Q: What does r²SCAN+U, harmonic give for AlTiO3 in Pnma?
A: The r2SCAN+U top-to-bottom frequency ratio of the first phonon gap (1 if gapless) is 1, the zero-point energy (r2SCAN+U) is 80.4 meV per atom and the r2SCAN+U vibrational entropy S_vib at 298 K is 69.5 J/(mol K).